{"formula": "In4AlN5", "sg": "R3m", "xc": "DFT-r2SCAN", "softest optical mode frequency at q = 0 (negative if unstable) [cm^-1]": 55.44}
{"formula": "TaIrSi", "sg": "F-43m", "case": "-3% uniaxial strain along [111]", "xc": "DFT-r2SCAN", "softest optical mode frequency at q = 0 (negative if unstable) [cm^-1]": 201.8}
{"formula": "orthorhombic YGaAl2N4", "sg": "Pmm2, No. 25", "case": "+3.6% strain along [010], no Poisson relaxation", "xc": "DFT-HSE06", "softest optical mode frequency at q = 0 (negative if unstable) [cm^-1]": 132.5}
{"formula": "tetragonal LaFeSi3", "sg": "I4mm, No. 107", "xc": "MACE-MPA-0 (machine-learned potential)", "softest optical mode frequency at q = 0 (negative if unstable) [cm^-1]": 141.8}
{"formula": "rhombohedral GaAl4P3As2", "sg": "R3m, No. 160", "xc": "MACE-MPA-0 (machine-learned potential)", "softest optical mode frequency at q = 0 (negative if unstable) [cm^-1]": 56.01}
{"formula": "cubic NbRu2Al", "sg": "Fm-3m, No. 225", "case": "+1.5% strain along [111], no Poisson relaxation", "xc": "DFT-HSE06", "softest optical mode frequency at q = 0 (negative if unstable) [cm^-1]": 198.2}
{"formula": "trigonal V4CN", "sg": "P-3m1, No. 164", "xc": "BEEF-vdW", "softest optical mode frequency at q = 0 (negative if unstable) [cm^-1]": 102.7}
{"formula": "trigonal ordered Cd0.875Hg0.125S", "sg": "P3m1, No. 156", "xc": "Stillinger-Weber (force field)", "softest optical mode frequency at q = 0 (negative if unstable) [cm^-1]": 31.08}